First-principles data

Compound	Space group	Functional	Remark	Result
interface between HfSi and CdZnTe2(001)	-	r2SCAN with HSE06 band edges	this method failed a lab check: a barrier's change between two contacts on one III–V crystal; this method failed a lab check: a barrier's change between two nitrides or other such compounds on Si or Ge	electron barrier 1.00 eV; hole barrier 0.47 eV
Cs2LiYbAt6	Fm-3m	hybrid DFT (HSE06)	-	calculated band gap 0.5 eV
C5H9N2O8Y	C2221	hybrid DFT (HSE06)	-	calculated least direct gap 6.44 eV; calculated band gap with spin-orbit coupling 6.37 eV
MoCr2Ga	P4_2/mmc	DFT (r2SCAN)	-	net magnetic moment 0.0 μB per atom